{"compound": "C₈H₁₈N₂O₄", "space_group": "P-1, No. 2", "method": "r2SCAN+rVV10", "distance to the next valence band [eV]": 0.05}